DFT results

r²SCAN run on Ga7P3As4 (R3m, No. 160), As_Ga^× defect (site 1 of 7), 42-atom supercell finished: mean radial displacement of the defect's first coordination shell (positive outward) = 0.141 angstrom, maximum atomic displacement in the host lattice = 0.229 angstrom
r²SCAN run on La2Ir4SbAs3 (P-4m2), neutral Sb-on-As antisite (5-fold site), 30-atom cell finished: mean radial displacement of the defect's first coordination shell (positive outward) = 0.111 angstrom, maximum atomic displacement in the host lattice = 0.115 angstrom